Simulation summary

Crystal & Space group & Functional & Result \\
\hline
K2PdP2 & Cmcm & r2SCAN+rVV10 & volume of the conventional unit cell 529.2 Å³; number of atoms in the cell 20 \\
L12 TiRh₃ & - & DFT (LDA) & volume of the conventional unit cell 53.60 Å³; number of atoms in the cell 4 \\
alpha-sodium disulfide & #189 & MACE-MPA-0+D3(BJ) (machine-learned potential) & volume of the conventional unit cell 264.0 Å³; number of atoms in the cell 12; volume per atom 22.00 Å³ \\
Rb₂MgNp₂S₆ & #12 & r2SCAN+rVV10 & volume of the conventional unit cell (22 atoms) 627.7 Å³ \\